Calculated properties

melt-quenched amorphous Al<sub>6</sub>B<sub>12</sub>Co<sub>23</sub>Fe<sub>59</sub> / r²SCAN (remark: a learned potential made the glass) / density 7.410 g/cm³ / mean coordination 12.33 / mean bond length 2.509 Å / formation energy 0.015 eV/atom